At the r²SCAN level, monoclinic Sc6GeP2S3 [C2/m] shows a bulk resistivity times mean free path along the axis where the product is largest of 20.8 ×10⁻¹⁶ Ω m².